Simulation summary

When the point defect Ta_{Li} in monoclinic Li5TaO5 (space group #12) (atomic position 4i: 0.29, 0, 0.15) is calculated with DD-RSH-CAM (remark: further charges may be stable), the charge-state transition level (+3/+4) referenced to the VBM is 4.51 eV, the charge-state transition level (+3/+4) under the CBM is 2.79 eV, the charge-state transition level (+2/+3) referenced to the VBM is 5.17 eV, the charge-state transition level (+2/+3) under the CBM is 2.13 eV, the charge-state transition level (0/+2) referenced to the VBM is 5.56 eV and the charge-state transition level (0/+2) under the CBM is 1.74 eV.

When the point defect V_{In} in trigonal Cu2ScInO4 (space group #164) is calculated with r²SCAN with HSE06 band edges (remark: further charges may be stable), the charge-state transition level (-3/-2) referenced to the VBM is 1.14 eV and the charge-state transition level (-3/-2) under the CBM is 0.97 eV.

When the point defect La_{Ba} in orthorhombic Ba4PtTi2O10 (space group #64) (8f site, fractional coordinates 0, 0.03, 0.36) is calculated with DFT-HSE06, the charge-state transition level (-1/+1) referenced to the VBM is 2.63 eV and the charge-state transition level (-1/+1) under the CBM is 1.08 eV.

When the point defect Br_{S} in monoclinic Sr2P2S6 (space group #14) (at (0.36, 0.5, 0.26) on a 4e lattice site) is calculated with r²SCAN with HSE06 band edges, the charge-state transition level (0/+1) referenced to the VBM is 2.13 eV, the charge-state transition level (0/+1) under the CBM is 2.14 eV, the charge-state transition level (-1/0) referenced to the VBM is 2.22 eV and the charge-state transition level (-1/0) under the CBM is 2.05 eV.

We ran DFT-HSE06 on the point defect V_{Si} in 2H-Si (remark: In silicon so small a cell misses the pairing of the vacancy's bonds, so +1 comes out stable, which it isn't, and in r2SCAN the levels were 0.4 eV off) and found that its charge-state transition level (0/+1) referenced to the VBM is 0.00 eV, its charge-state transition level (0/+1) under the CBM is 0.97 eV, its charge-state transition level (-1/0) referenced to the VBM is 0.45 eV, its charge-state transition level (-1/0) under the CBM is 0.52 eV, its charge-state transition level (-2/-1) referenced to the VBM is 0.72 eV and its charge-state transition level (-2/-1) under the CBM is 0.25 eV.

We ran DFT-HSE06 on the point defect Sn_{Hf} in m-HfO2 and found that its charge-state transition level (0/+1) referenced to the VBM is 0.16 eV, its charge-state transition level (0/+1) under the CBM is 5.53 eV, its charge-state transition level (-2/0) referenced to the VBM is 4.54 eV and its charge-state transition level (-2/0) under the CBM is 1.15 eV.

When the point defect Ru_{i} in 2H-MoS2 (space group #194) is calculated with r²SCAN+rVV10 with HSE06 band edges (remark: further charges may be stable), the charge-state transition level (0/+2) referenced to the VBM is 0.40 eV, the charge-state transition level (0/+2) under the CBM is 1.08 eV, the charge-state transition level (-1/0) referenced to the VBM is 0.81 eV, the charge-state transition level (-1/0) under the CBM is 0.67 eV, the charge-state transition level (-2/-1) referenced to the VBM is 1.21 eV and the charge-state transition level (-2/-1) under the CBM is 0.27 eV.

We ran DFT-HSE06 on the point defect Se_{I} in monoclinic ReI3 (space group #11) (at (0.46, 0.25, 0.56) on a 2e lattice site) and found that its charge-state transition level (-1/0) referenced to the VBM is 0.90 eV and its charge-state transition level (-1/0) under the CBM is 0.43 eV.

When the point defect K_{i} in rhombohedral K3Ag3As2 (space group #166) is calculated with r²SCAN+rVV10 with HSE06 band edges, the charge-state transition level (0/+1) referenced to the VBM is 1.61 eV and the charge-state transition level (0/+1) under the CBM is 0.03 eV.

When Nd on Pt's site in Rb2PtCl6 (space group Fm-3m) is calculated with DFT-HSE06 (remark: 4f levels left out), the charge-state transition level (0/+1) referenced to the VBM is 0.65 eV, the charge-state transition level (0/+1) under the CBM is 2.51 eV, the charge-state transition level (-1/0) referenced to the VBM is 0.71 eV and the charge-state transition level (-1/0) under the CBM is 2.44 eV.

We ran r²SCAN with HSE06 band edges on the point defect Al_{S} in chalcopyrite AgAlS2 (remark: further charges may be stable) and found that its charge-state transition level (+2/+3) referenced to the VBM is 0.80 eV, its charge-state transition level (+2/+3) under the CBM is 2.35 eV, its charge-state transition level (+1/+2) referenced to the VBM is 0.83 eV, its charge-state transition level (+1/+2) under the CBM is 2.33 eV, its charge-state transition level (0/+1) referenced to the VBM is 1.79 eV and its charge-state transition level (0/+1) under the CBM is 1.36 eV.

We ran DFT-HSE06 on Sb on Sn's site in SrSnS3 (space group Pnma) and found that its charge-state transition level (0/+1) referenced to the VBM is 0.99 eV, its charge-state transition level (0/+1) under the CBM is 0.62 eV, its charge-state transition level (-1/0) referenced to the VBM is 1.07 eV and its charge-state transition level (-1/0) under the CBM is 0.54 eV.

We ran r²SCAN with HSE06 band edges on the point defect O_{S} in cubic SnS2 (space group #227) and found that its charge-state transition level (+1/+2) referenced to the VBM is 0.18 eV, its charge-state transition level (+1/+2) under the CBM is 1.90 eV, its charge-state transition level (0/+1) referenced to the VBM is 0.23 eV and its charge-state transition level (0/+1) under the CBM is 1.84 eV.

When In on Cd's site in HgCdSeS (space group R3m) is calculated with r²SCAN+rVV10 with HSE06 band edges, the charge-state transition level (0/+1) referenced to the VBM is 0.69 eV and the charge-state transition level (0/+1) under the CBM is 0.01 eV.

When the point defect H_{i} in monoclinic Ba3S4I2 (space group #15) is calculated with r²SCAN+rVV10 with HSE06 band edges, the charge-state transition level (-1/+1) referenced to the VBM is 1.18 eV and the charge-state transition level (-1/+1) under the CBM is 2.07 eV.

When the point defect S_{O} in tetragonal ErPO4 (space group #141) is calculated with DFT-HSE06 (remark: further charges may be stable; 4f levels left out), the charge-state transition level (+2/+4) referenced to the VBM is 0.03 eV, the charge-state transition level (+2/+4) under the CBM is 8.05 eV, the charge-state transition level (0/+2) referenced to the VBM is 1.63 eV, the charge-state transition level (0/+2) under the CBM is 6.46 eV, the charge-state transition level (-2/0) referenced to the VBM is 6.31 eV and the charge-state transition level (-2/0) under the CBM is 1.78 eV.

We ran DFT-r2SCAN on the V_{W}-V_{Se} complex in 2H-WSe2 (space group #194) (remark: a lower state of v_Se–v_W(-1) may be missing; the host may rearrange around v_Se–v_W(-2)) and found that its charge-state transition level (-2/-1) referenced to the VBM is 0.97 eV.

When the point defect Si_{Sc} in pyrochlore-type Sc2Si2O7 is calculated with DFT-HSE06, the charge-state transition level (0/+1) referenced to the VBM is 4.47 eV, the charge-state transition level (0/+1) under the CBM is 1.21 eV, the charge-state transition level (-1/0) referenced to the VBM is 5.43 eV and the charge-state transition level (-1/0) under the CBM is 0.24 eV.

We ran r²SCAN with HSE06 band edges on the point defect Ga_{Cu} in hexagonal AgCuGa2O4 (space group #187) (remark: further charges may be stable) and found that its charge-state transition level (+1/+2) referenced to the VBM is 0.62 eV, its charge-state transition level (+1/+2) under the CBM is 1.03 eV, its charge-state transition level (0/+1) referenced to the VBM is 1.24 eV and its charge-state transition level (0/+1) under the CBM is 0.41 eV.

We ran DFT-HSE06 on the point defect V_{Te} in cubic CaTe2 (space group #205) and found that its charge-state transition level (0/+2) referenced to the VBM is 0.25 eV and its charge-state transition level (0/+2) under the CBM is 2.34 eV.

We ran DFT-HSE06 on the point defect C_{N} in monoclinic Zn2Sn2As3N (space group #5) and found that its charge-state transition level (-1/0) referenced to the VBM is 0.01 eV and its charge-state transition level (-1/0) under the CBM is 0.27 eV.

When Se vacancy in MgZn3Se4 (space group P-43m) is calculated with DD-RSH-CAM, the charge-state transition level (0/+2) referenced to the VBM is 1.97 eV, the charge-state transition level (0/+2) under the CBM is 1.37 eV, the charge-state transition level (-1/0) referenced to the VBM is 3.22 eV and the charge-state transition level (-1/0) under the CBM is 0.12 eV.

When the point defect H_{i} in hexagonal ScAl3C3 (space group #194) is calculated with DD-RSH-CAM, the charge-state transition level (0/+1) referenced to the VBM is 0.77 eV and the charge-state transition level (0/+1) under the CBM is 0.00 eV.

We ran DD-RSH-CAM on interstitial H in Zn2OS (space group I-42d) and found that its charge-state transition level (-1/+1) referenced to the VBM is 3.19 eV and its charge-state transition level (-1/+1) under the CBM is 0.14 eV.

We ran DFT-HSE06 on the point defect Fe_{Ga} in orthorhombic Ba2YGaTe5 (space group #36) and found that its charge-state transition level (-1/0) referenced to the VBM is 0.44 eV and its charge-state transition level (-1/0) under the CBM is 0.64 eV.

We ran r²SCAN with HSE06 band edges on the point defect O_{i} in tetragonal Ba2TiSi2O8 (space group #100) and found that its charge-state transition level (0/+2) referenced to the VBM is 1.60 eV, its charge-state transition level (0/+2) under the CBM is 4.25 eV, its charge-state transition level (-2/0) referenced to the VBM is 3.39 eV and its charge-state transition level (-2/0) under the CBM is 2.46 eV.

We ran DFT-HSE06 on the point defect Zr_{Er} in elpasolite Cs2NaErCl6 (remark: further charges may be stable; 4f levels left out) and found that its charge-state transition level (0/+1) referenced to the VBM is 4.10 eV, its charge-state transition level (0/+1) under the CBM is 2.61 eV, its charge-state transition level (-1/0) referenced to the VBM is 5.67 eV and its charge-state transition level (-1/0) under the CBM is 1.04 eV.

When the point defect V_{Si} in monoclinic Lu2Si2O7 (space group #12) is calculated with r²SCAN with HSE06 band edges, the charge-state transition level (-1/0) referenced to the VBM is 2.73 eV, the charge-state transition level (-1/0) under the CBM is 3.81 eV, the charge-state transition level (-2/-1) referenced to the VBM is 3.06 eV, the charge-state transition level (-2/-1) under the CBM is 3.48 eV, the charge-state transition level (-4/-2) referenced to the VBM is 3.95 eV and the charge-state transition level (-4/-2) under the CBM is 2.59 eV.

We ran PBE0 on the O_{i}-C_{Al} complex in alpha-Al2O3 (space group #167) (remark: some electrons of C_Al–O_i(-5) may be the host's own; C_Al–O_i(-5) may not be converged) and found that its charge-state transition level (-5/-3) referenced to the VBM is 7.78 eV.

We ran DFT-HSE06 on the point defect In_{i} in 3R-AgInO2 (remark: further charges may be stable) and found that its charge-state transition level (+1/+2) referenced to the VBM is 0.42 eV, its charge-state transition level (+1/+2) under the CBM is 1.20 eV, its charge-state transition level (0/+1) referenced to the VBM is 1.56 eV and its charge-state transition level (0/+1) under the CBM is 0.06 eV.

When the point defect Te_{Br} in trigonal KInBr3 (space group #147) (Wyckoff site 6g, x = 0.09, y = 0.39, z = 0.12) is calculated with r²SCAN+rVV10 with HSE06 band edges, the charge-state transition level (-1/0) referenced to the VBM is 2.00 eV and the charge-state transition level (-1/0) under the CBM is 1.32 eV.

We ran DD-RSH-CAM on the point defect V_{F} in monoclinic MgAu2F8 (space group #14) (at (0.43, 0.7, 0.28) on a 4e lattice site) and found that its charge-state transition level (0/+1) referenced to the VBM is 3.20 eV, its charge-state transition level (0/+1) under the CBM is 4.54 eV, its charge-state transition level (-1/0) referenced to the VBM is 6.60 eV and its charge-state transition level (-1/0) under the CBM is 1.14 eV.